Computed values

Task: estimate the DFT (PBEsol) result for NiCu2Ag (P2/m).
Answer: ΔE_mix vs. R-3m NiCu3 and R-3m NiAg3 86.67 meV/atom, ν (Hill average) 0.338, longitudinal wave velocity of the polycrystalline aggregate 5.000 km s⁻¹, transverse acoustic velocity vT in polycrystalline form 2.477 km s⁻¹ and θD from the mean sound velocity 357.0 K